First-principles data

At the r²SCAN level, Heusler Rh$_2$CuSn shows a unit cell volume (Z = 4) of 233.3 Å³.
At the LDA level, tetragonal HfTiZnIn (P4mm, #99) shows a cell volume V (Z = 1) of 68.87 Å³ and a volume per atom of 17.22 Å³.
According to HSE, rocksalt LaSe (Fm$\bar{3}$m, #225) has a cell volume of 224.3 Å³ and a number of formula units Z of 4.
At the r²SCAN level, tetragonal SrSe$_2$ (I4/mmm, #139) shows a conventional cell volume of 184.9 Å³ and a number of atoms in the cell of 6.
According to GGA-PBEsol, cubic Cs$_2$InBiF$_6$ (Fm$\bar{3}$m, #225) has a conventional cell volume (Z = 4) of 895.7 Å³.
At the r²SCAN level, monoclinic Be$_2$GeON$_2$ (P2$_1$, #4) shows a volume of the unit cell (72 atoms) of 614.9 Å³.
At the r²SCAN level, orthorhombic Na$_2$CoO$_3$ (Cmcm, #63) shows a unit-cell volume (Z = 4) of 285.1 Å³.
According to PET-OMat-S (machine-learned potential), tetragonal Sc$_2$Au$_2$SnGe (P$\bar{4}$m2, #115) has a unit-cell volume (6 atoms) of 131.4 Å³.
At the r²SCAN level, Cu5Sn (R32) shows a unit-cell volume (hexagonal axes) of 237.2 Å³ and a number of formula units Z of 3.
At the LDA level, 4H-Cu (P6$_3$/mmc, #194) shows a conventional cell volume (4 atoms) of 43.80 Å³.
At the BEEF-vdW level, triclinic C$_{10}$H$_{12}$As$_2$O$_4$ (P$\bar{1}$, #2) shows a conventional cell volume of 348.9 Å³ and a number of formula units Z of 1.
According to r²SCAN, BaLaBi (I4/mmm) has a cell volume V of 484.1 Å³ and a number of atoms in the cell of 12.
At the r²SCAN level, trigonal Th$_3$GeO$_4$ (P$\bar{3}$m1, #164) shows a unit cell volume of 144.0 Å³, a number of formula units Z of 1 and a volume per atom of 18.00 Å³.
According to r2SCAN+rVV10, orthorhombic BaSiOS$_2$ (P2$_1$2$_1$2$_1$, #19) has a cell volume V of 461.0 Å³, a number of atoms in the cell of 20 and a volume per atom of 23.05 Å³.
At the LDA level, B2 ScRu (Pm$\bar{3}$m, #221) shows a volume of the conventional unit cell (Z = 1) of 30.78 Å³ and a volume per atom of 15.39 Å³.
At the GGA-PBEsol level, Sn3P4 (P-43m) shows a unit cell volume (Z = 1) of 169.4 Å³.
According to HSE, Ga3AlN3P (P3m1) has a volume of the unit cell of 105.8 Å³ and a number of formula units Z of 1.
According to r²SCAN, LiAgTe (F-43m) has a unit-cell volume of 275.3 Å³ and a number of formula units Z of 4.
According to GGA-PBE, cubic NbP (Fm$\bar{3}$m, #225) has a unit cell volume of 130.2 Å³, a number of formula units Z of 4 and a volume per atom of 16.28 Å³.
At the r2SCAN+U+rVV10 level, trigonal Ni$_2$VRe$_2$SbO$_{14}$ (P3, #143) shows a conventional cell volume of 253.2 Å³ and a number of formula units Z of 1.
According to SG4, Ta2Si (I4/mcm) has a unit-cell volume of 190.3 Å³ and a number of formula units Z of 4.
At the MACE-MPA-0+D3(BJ) (machine-learned potential) level, orthorhombic Sb$_2$S$_3$ (Pnma, #62) shows a unit cell volume (Z = 4) of 479.6 Å³.
According to GGA-PBEsol, hexagonal BaHgGe (P6$_3$/mmc, #194) has a volume of the unit cell (Z = 2) of 177.5 Å³.
According to r²SCAN, rhombohedral Zn$_3$Al (R$\bar{3}$m, #166) has a volume of the conventional unit cell (hexagonal axes, Z = 3) of 177.7 Å³.